Simulation summary

S1 Se1 W1 (P31c) was studied in optB86b-vdW, where its magnetic moment per atom equals 0.00 μB per atom.
Within r²SCAN shifted to the HSE06 gap, Cs2 Ga1 H5 (I4mm) is found to have a n(0) of 1.73, an electronic contribution to the dielectric constant of 3.01, a refractive index at 589 nm of 1.79, a birefringence Δn at long wavelengths of 0.073, a double refraction for 589 nm light of 0.097 and a direct absorption edge (α = 1 μm⁻¹) of 2.99 eV.
Mn1 Pt3 Sc2 Si4 (P-4m2) was studied in DFT (r2SCAN), where its Mn spin moment magnitude (with SOC) equals 3.36 Bohr magnetons.
Bi1 O4 Y1 (010) (C2/c) (film thickness 11.0 Å) was studied in vdW-DF-C09, where its conduction band minimum below the vacuum level equals 5.81 eV.
Within r²SCAN+rVV10, Ba1 Se3 (Cmcm) is found to have an energy above the convex hull of 88 meV/atom, an E_coh of 3.76 eV atom⁻¹ and a mass density of 4.69 g/cm^3. Measurements on Ba1 Se3 (BaS3 type, P-421m) find a density of 5.52 g/cm³ (X-ray powder diffraction).
Within r²SCAN+U+rVV10, Cl6 Tl2 W1 (I4/mmm) is found to have a magnetic moment per atom of 0.00 μB per atom.
La3Rh (Pnma) was studied in DFT (r2SCAN), where its resistivity–mean free path product along the worst axis equals 31.3 ×10⁻¹⁶ Ω m² and its degree of transport spin polarisation equals 10 %.
Within DFT (PBEsol), Ga3Al3N2As4 (P3m1) is found to have a lowest optical phonon frequency at Γ (imaginary shown as negative) of 42.31 cm^-1.
Within r²SCAN+SOC, As1 Ga1 Ge1 S1 (P3m1) (remark: The undoped crystal's own electrons and holes change the coefficient by 10 μV/K or more up to 10¹⁸ per cm³ at 900 K, and the second set's often at heavier doping and lower temperature too. Those values hang on the gap, and on giving electrons and holes the same relaxation time. r2SCAN usually makes a gap too narrow. HSE06 gives these bands a gap of 1.50 eV) is found to have a Sa (undoped, 600 K) of -779 μV/K, a Sa (undoped, 900 K) of -542 μV/K, an intrinsic Scc(600 K) of 408 μV/K and an intrinsic Scc(900 K) of 292 μV/K.
Within r²SCAN+rVV10, glassy HfO2-TiO2-ZrO2 (35 mol% TiO2 and 30 mol% ZrO2, balance HfO2) (remark: a learned potential made the glass; this method failed its lab check; its conductivities tend to be low) is found to have a harmonic (Allen-Feldman) thermal conductivity at 600 K of 1.10 W/m·K.
Within DFT (r2SCAN), MoSi2-type FeAl2 (I4/mmm) is found to have a formation energy from the elements of -0.26 eV atom⁻¹. Experiment gives FeAl2 (P-1) a formation enthalpy of -18.9 kcal/mol (298 K).
Fe(Pd) in O3 Pd1 Se1 (C2/m) (reservoirs: phases into which the host would decompose) was studied in r²SCAN+rVV10 with HSE06 band edges, where its defect formation energy ΔHD,q (q = +1, EF = EV) equals 0.60 eV and its defect formation energy ΔHD,q (q = 0, EF = EV) equals 1.27 eV.
Within DFT (r2SCAN), Ag1 In1 O8 W2 (P2/c) is found to have a me* of 4.10 m0.
In2 Mg1 N2 (R-3m) was studied in DFT (r2SCAN), where its one-dimensional r.m.s. amplitude of vibration of magnesium atoms at 298 K equals 0.088 Å, its one-dimensional r.m.s. amplitude of vibration of indium atoms at 298 K equals 0.070 Å and its one-dimensional r.m.s. amplitude of vibration of nitrogen atoms at 298 K equals 0.075 Å.
Cs2 H6 Mn1 Rh1 (P-3m1) was studied in DFT (r2SCAN), where its average partial charge on cesium by Bader partitioning equals 0.76 e, its average partial charge on manganese by Bader partitioning equals 1.04 e, its average partial charge on rhodium by Bader partitioning equals 0.06 e and its average partial charge on hydrogen by Bader partitioning equals -0.44 e.
Mo1 Ta2 V3 (R-3m) was studied in DFT (r2SCAN), where its bulk modulus K equals 223 GPa.
Within DFT (r2SCAN), Ni3Ti-type TiPt3 is found to have a modulus of elasticity in shear of 114 GPa, a modulus of elasticity in tension of 297 GPa, a Poisson ratio (ν) of 0.31, a mass density of 17.4 g/cm^3, a bulk modulus under hydrostatic loading of 259 GPa and an elastic anisotropy index Aᵁ of 0.12.
As1 K1 O6 Te1 (P312) was studied in DFT (r2SCAN), where its modulus of elasticity in shear equals 35 GPa and its modulus of elasticity in tension equals 89 GPa.
Within DFT (r2SCAN), Ca1 Cs2 H4 (I4/mmm) is found to have an average partial charge on cesium by Bader partitioning of 0.77 e, an average partial charge on calcium by Bader partitioning of 1.51 e and an average partial charge on hydrogen by Bader partitioning of -0.76 e.
Within r²SCAN+rVV10, Ag2 Ba1 La1 Sb2 (P-3m1) is found to have a V/N of 28.9 A^3/atom.
Within DFT (r2SCAN), Co1 Ge1 (Pnma) is found to have a hole effective mass along [010] of 0.36 m0, an effective hole mass along the crystallographic c axis of 0.41 m0 and an effective hole mass parallel to a of 1.6 m0.
Within r²SCAN+SOC, electrons in BaCa2Bi2 (P-3m1) (remark: The undoped crystal's own electrons and holes change the coefficient by 10 μV/K or more up to 10¹⁸ per cm³ at 900 K, and the second set's often at heavier doping and lower temperature too. Those values hang on the gap, and on giving electrons and holes the same relaxation time. r2SCAN usually makes a gap too narrow. HSE06 gives these bands a gap of 1.18 eV) is found to have a S (300 K, doping 1e+18 cm⁻³) of -537 μV/K, a S (300 K, doping 1e+19 cm⁻³) of -340 μV/K, a S (300 K, doping 1e+20 cm⁻³) of -160 μV/K and a S (300 K, doping 1e+21 cm⁻³) of -42 μV/K.
Cd2 Rh3 Sb1 (P-3m1) (in the unit cell of Rh3Zn2Sb) was studied in DFT (PBEsol), where its lowest optical phonon frequency at Γ (imaginary shown as negative) equals 112.6 cm^-1.
Within DFT (r2SCAN), Au1 N4 Ti5 (R-3m) is found to have a density of states at the Fermi energy of 0.61 per eV per atom.
Within r²SCAN+rVV10, C4H12N2S2Zn (C2/c) is found to have a hole effective mass along [010] of 4.5 m0, an effective mass of holes at 2° to the c-axis of 5.2 m0 and a hole mass 2° off the bc-plane normal of 23 m0.
Br4 Ga1 K1 Rb2 (P2/m) was studied in r²SCAN+rVV10, where its hole effective mass at 2 degrees from the crystallographic a direction equals 3.0 m0, its hole effective mass along [010] equals 3.9 m0 and its mh* (2° from c*) equals 8.7 m0.
Within DFT (r2SCAN), Al1 Au5 Cd1 (P4/mmm) is found to have an intrinsic resistivity at 300 K of 9.1 μΩ cm.
Within DFT (r2SCAN), Cr2 Ru1 Ta3 (P4/mmm) is found to have an ε1 at 633 nm of 11 and an imaginary permittivity ε″ at 633 nm of 29.
Al9 Mn3 Y2 (Cmcm) was studied in DFT (r2SCAN), where its resistivity–mean free path product along the worst axis equals 58.3 ×10⁻¹⁶ Ω m² and its degree of transport spin polarisation equals -5 %.
As2 Co2 Hf1 Zr1 (P-4m2) was studied in DFT (PBEsol), where its bulk modulus K equals 170 GPa.
Mg2ZnTe3 (Cc) was studied in r²SCAN+rVV10 and r²SCAN, where its αe equals 0.452, its Eb (electron polaron) equals 14 meV, its electron polaron mass equals 0.19 m0, its hole Fröhlich parameter αh equals 0.957, its Eb (hole polaron) equals 30 meV and its effective longitudinal optical phonon frequency equals 31 meV.
Within r²SCAN+rVV10 with HSE06 band edges, a film of InS (010) on SnS (100), coincidence cell 2 is found to have a hole barrier from InS into SnS of -1.62 eV and an electron barrier from SnS into InS of -0.961 eV.